Q: What does r²SCAN give for Pb7GeO16 (space group Immm, #71)?
A: The cell volume V (48 atoms) is 646.1 Å³.

Q: What does PET-OMat-S (machine-learned potential) give for LiAgAl2Te4 (space group I-42m, #121)?
A: The cell volume V is 492.2 Å³, the number of atoms in the cell is 16 and the volume per atom is 30.76 Å³.